Computed values

DFT-r2SCAN gives Sn<sub>3</sub>AgSr (No. 63) an energy above the hull (EAH) of 54 meV atom⁻¹, a cohesive energy of the solid of 3.21 eV per atom, an electronic DOS g(E<sub>F</sub>) of 0.30 per eV per atom, an unrenormalised electronic heat capacity coefficient of 3.50 mJ/(mol K²), a theoretical density of 6.47 g/cm³ and a ΔE<sub>f</sub> with SOC of -0.317 eV per atom.
DFT-r2SCAN predicts that Sn<sub>2</sub>InSr<sub>2</sub> (No. 128) has an energy above the hull (EAH) of 69 meV atom⁻¹, a cohesive energy of the solid of 3.13 eV per atom, an electronic DOS g(E<sub>F</sub>) of 0.25 per eV per atom, an unrenormalised electronic heat capacity coefficient of 2.90 mJ/(mol K²), a theoretical density of 5.43 g/cm³ and a ΔE<sub>f</sub> with SOC of -0.632 eV per atom.
DFT-r2SCAN gives La2NiIr4Ga3 (P-4m2) an energy above the hull (EAH) of 66 meV atom⁻¹, a cohesive energy of the solid of 5.63 eV per atom, an electronic DOS g(E<sub>F</sub>) of 0.56 per eV per atom, an unrenormalised electronic heat capacity coefficient of 13.1 mJ/(mol K²), a theoretical density of 11.82 g/cm³ and a ΔE<sub>f</sub> with SOC of -0.664 eV per atom.
DFT-r2SCAN gives Ga<sub>2</sub>Co<sub>2</sub>La (No. 139) an energy above the hull (EAH) of 145 meV atom⁻¹, a cohesive energy of the solid of 4.16 eV per atom, an electronic DOS g(E<sub>F</sub>) of 0.58 per eV per atom, an unrenormalised electronic heat capacity coefficient of 6.85 mJ/(mol K²) and a theoretical density of 7.39 g/cm³.
DFT-r2SCAN gives NbTa<sub>2</sub>Ti (No. 123) an energy above the hull (EAH) of 58 meV atom⁻¹, a cohesive energy of the solid of 6.70 eV per atom, an electronic DOS g(E<sub>F</sub>) of 1.35 per eV per atom, an unrenormalised electronic heat capacity coefficient of 12.72 mJ/(mol K²), a theoretical density of 11.74 g/cm³ and a ΔE<sub>f</sub> with SOC of 0.045 eV per atom.
DFT-r2SCAN predicts that Ti<sub>2</sub>Ge (No. 62) has an energy above the hull (EAH) of 37 meV atom⁻¹, a cohesive energy of the solid of 5.05 eV per atom, an electronic DOS g(E<sub>F</sub>) of 0.49 per eV per atom, an unrenormalised electronic heat capacity coefficient of 3.45 mJ/(mol K²) and a theoretical density of 5.66 g/cm³.
DFT-r2SCAN gives Ga<sub>2</sub>AgIr<sub>2</sub> (No. 127) an energy above the hull (EAH) of 82 meV atom⁻¹, a cohesive energy of the solid of 4.83 eV per atom, an electronic DOS g(E<sub>F</sub>) of 0.39 per eV per atom, an unrenormalised electronic heat capacity coefficient of 4.60 mJ/(mol K²), a theoretical density of 13.76 g/cm³ and a ΔE<sub>f</sub> with SOC of -0.253 eV per atom.
DFT-r2SCAN predicts that ZnZr<sub>4</sub>Si (No. 124) has an energy above the hull (EAH) of 23 meV atom⁻¹, a cohesive energy of the solid of 5.31 eV per atom, an electronic DOS g(E<sub>F</sub>) of 0.97 per eV per atom, an unrenormalised electronic heat capacity coefficient of 13.68 mJ/(mol K²) and a theoretical density of 6.42 g/cm³.
DFT-r2SCAN predicts that Pd<sub>2</sub>BaLiGe<sub>2</sub> (No. 164) has an energy above the hull (EAH) of 0.0 meV atom⁻¹, a cohesive energy of the solid of 3.97 eV per atom, an electronic DOS g(E<sub>F</sub>) of 0.42 per eV per atom, an unrenormalised electronic heat capacity coefficient of 6.00 mJ/(mol K²) and a theoretical density of 6.71 g/cm³.
r2SCAN+U gives Pa<sub>4</sub>NiO<sub>10</sub> (No. 2) an energy above the hull (EAH) of 130 meV atom⁻¹, an electronic DOS g(E<sub>F</sub>) of 0.55 per eV per atom, an unrenormalised electronic heat capacity coefficient of 19.4 mJ/(mol K²), a theoretical density of 9.77 g/cm³ and a ΔE<sub>f</sub> with SOC of -3.586 eV per atom.
r2SCAN+rVV10 predicts that Pd<sub>3</sub>MnBa<sub>2</sub>Sb<sub>4</sub> (No. 115) has an energy above the hull (EAH) of 0.0 meV atom⁻¹, a cohesive energy of the solid of 4.08 eV per atom, an electronic DOS g(E<sub>F</sub>) of 0.38 per eV per atom, an unrenormalised electronic heat capacity coefficient of 9.0 mJ/(mol K²), a theoretical density of 7.69 g/cm³ and a ΔE<sub>f</sub> with SOC of -0.837 eV per atom.
DFT-r2SCAN predicts that PtIr<sub>3</sub>La<sub>6</sub> (No. 11) has an energy above the hull (EAH) of 3 meV atom⁻¹, a cohesive energy of the solid of 5.90 eV per atom, an electronic DOS g(E<sub>F</sub>) of 0.63 per eV per atom, an unrenormalised electronic heat capacity coefficient of 14.8 mJ/(mol K²), a theoretical density of 9.13 g/cm³ and a ΔE<sub>f</sub> with SOC of -0.798 eV per atom.
DFT-r2SCAN gives PtSc<sub>6</sub>As<sub>2</sub>S<sub>3</sub> (No. 12) an energy above the hull (EAH) of 66 meV atom⁻¹, a cohesive energy of the solid of 5.46 eV per atom, an electronic DOS g(E<sub>F</sub>) of 0.53 per eV per atom, an unrenormalised electronic heat capacity coefficient of 14.9 mJ/(mol K²), a theoretical density of 5.14 g/cm³ and a ΔE<sub>f</sub> with SOC of -1.758 eV per atom.
DFT-r2SCAN gives ZnPd<sub>9</sub>Nb<sub>2</sub> (No. 123) an energy above the hull (EAH) of 16 meV atom⁻¹, a cohesive energy of the solid of 4.70 eV per atom, an electronic DOS g(E<sub>F</sub>) of 0.22 per eV per atom, an unrenormalised electronic heat capacity coefficient of 6.4 mJ/(mol K²) and a theoretical density of 11.12 g/cm³.
DFT-r2SCAN predicts that YAu4Al2 (Pnma) has an energy above the hull (EAH) of 41 meV atom⁻¹, a cohesive energy of the solid of 4.19 eV per atom, an electronic DOS g(E<sub>F</sub>) of 0.39 per eV per atom, an unrenormalised electronic heat capacity coefficient of 6.51 mJ/(mol K²), a theoretical density of 11.76 g/cm³ and a ΔE<sub>f</sub> with SOC of -0.646 eV per atom.
DFT-r2SCAN predicts that IrFeBiO<sub>6</sub> (No. 163) has an energy above the hull (EAH) of 141 meV atom⁻¹, a cohesive energy of the solid of 4.49 eV per atom, an electronic DOS g(E<sub>F</sub>) of 0.25 per eV per atom, an unrenormalised electronic heat capacity coefficient of 5.22 mJ/(mol K²), a theoretical density of 8.83 g/cm³ and a ΔE<sub>f</sub> with SOC of -0.986 eV per atom.
DFT-r2SCAN predicts that IrNiYLa (No. 38) has an energy above the hull (EAH) of 52 meV atom⁻¹, a cohesive energy of the solid of 5.53 eV per atom, an electronic DOS g(E<sub>F</sub>) of 0.59 per eV per atom, an unrenormalised electronic heat capacity coefficient of 5.56 mJ/(mol K²), a theoretical density of 9.01 g/cm³ and a ΔE<sub>f</sub> with SOC of -0.564 eV per atom.
DFT-r2SCAN gives YTaGe (P4/nmm) an energy above the hull (EAH) of 4 meV atom⁻¹, a cohesive energy of the solid of 6.02 eV per atom, an electronic DOS g(E<sub>F</sub>) of 0.31 per eV per atom, an unrenormalised electronic heat capacity coefficient of 2.16 mJ/(mol K²), a theoretical density of 8.98 g/cm³ and a ΔE<sub>f</sub> with SOC of -0.696 eV per atom.
DFT-r2SCAN predicts that Pr2Pt3Si5 (Ibam) (remark: 4f levels left out) has an energy above the hull (EAH) of 0.0 meV atom⁻¹, an electronic DOS g(E<sub>F</sub>) of 0.22 per eV per atom, an unrenormalised electronic heat capacity coefficient of 5.1 mJ/(mol K²), a theoretical density of 9.41 g/cm³ and a ΔE<sub>f</sub> with SOC of -1.015 eV per atom.
DFT-r2SCAN gives ZnAgPdZr (No. 216) an energy above the hull (EAH) of 100 meV atom⁻¹, a cohesive energy of the solid of 3.88 eV per atom, an electronic DOS g(E<sub>F</sub>) of 0.69 per eV per atom, an unrenormalised electronic heat capacity coefficient of 6.52 mJ/(mol K²) and a theoretical density of 9.07 g/cm³.
DFT-r2SCAN gives TiZrAsP (No. 187) an energy above the hull (EAH) of 14 meV atom⁻¹, a cohesive energy of the solid of 5.51 eV per atom, an electronic DOS g(E<sub>F</sub>) of 0.33 per eV per atom, an unrenormalised electronic heat capacity coefficient of 3.16 mJ/(mol K²) and a theoretical density of 5.70 g/cm³.
r2SCAN+rVV10 predicts that In<sub>2</sub>MnSe<sub>2</sub>S<sub>2</sub> (No. 160) has an energy above the hull (EAH) of 91 meV atom⁻¹, a cohesive energy of the solid of 3.64 eV per atom, an electronic DOS g(E<sub>F</sub>) of 0.08 per eV per atom, an unrenormalised electronic heat capacity coefficient of 1.26 mJ/(mol K²) and a theoretical density of 4.86 g/cm³.
DFT-r2SCAN gives Ag3Al (R3) an energy above the hull (EAH) of 0.0 meV atom⁻¹, a cohesive energy of the solid of 3.11 eV per atom, an electronic DOS g(E<sub>F</sub>) of 0.16 per eV per atom, an unrenormalised electronic heat capacity coefficient of 1.48 mJ/(mol K²) and a theoretical density of 8.68 g/cm³. In the lab, Ag3Al (Mn type (cP20), P4332) shows a density of 8.7 g/cm³.
DFT-r2SCAN gives Rh2CrIn (Fm-3m) an energy above the hull (EAH) of 17 meV atom⁻¹, a cohesive energy of the solid of 4.51 eV per atom, an electronic DOS g(E<sub>F</sub>) of 1.08 per eV per atom, an unrenormalised electronic heat capacity coefficient of 10.20 mJ/(mol K²) and a theoretical density of 10.18 g/cm³.